First-principles data

SCAN predicts that Ge$_{7}$Si$_{5}$ (Pm, No. 6) has an enthalpy of formation of 0.02 eV atom⁻¹.

rVV10 gives TiTaSTe$_{3}$ (P3m1, No. 156) an enthalpy of formation of -0.63 eV atom⁻¹.